Calculated properties

Q: What does HSE03 give for Mg₄IrCu (P4/mmm)?
A: The theoretical bandgap is 0.0 eV.

Task: estimate the HSE06 result for LuSb₂O₄Cl (P4/mmm).
Answer: theoretical bandgap 1.8 eV

Task: estimate the PBEsol result for In₃PSb₂ (P3m1).
Answer: theoretical bandgap 0.0 eV

Q: What does r2SCAN give for Sc₂Ti₅B₈C₃ (P3m1)?
A: The theoretical bandgap is 0.0 eV.

Q: What does r2SCAN give for SrLaAu4 (Immm)?
A: The theoretical bandgap is 0.0 eV.

Task: estimate the HSE06 result for Zn₅Pb (R32).
Answer: theoretical bandgap 0.0 eV

Q: What does HSE06 give for maleevite (BaSi₂B₂O₈)?
A: The theoretical bandgap is 7.5 eV.

Q: What does r2SCAN+rVV10 give for PtNb₈Se₂₀ (C2/m)?
A: The theoretical bandgap is 0.0 eV.

Task: estimate the HSE06 result for AgNi₂O₄ (R3̄m).
Answer: theoretical bandgap 0.0 eV

Task: estimate the GFN1-xTB (tight binding) result for Ge3Si2C (P3m1) (+0.8% biaxial strain in the (11-20) plane).
Answer: theoretical bandgap 0.0 eV

Q: What does LAK give for bixbyite-type Tm₂S₃ (remark: 4f levels left out)?
A: The theoretical bandgap is 3.0 eV.
In the lab, Tm2S3 (cubic) shows a band gap of 2.43 eV.

Task: estimate the HSE06 result for Ba5Mg4Si4 (I4/m).
Answer: theoretical bandgap 0.0 eV